At the r²SCAN level, olivine-type lithium magnesium orthophosphate shows a c_V(298 K) of 0.912 kJ/(kg K).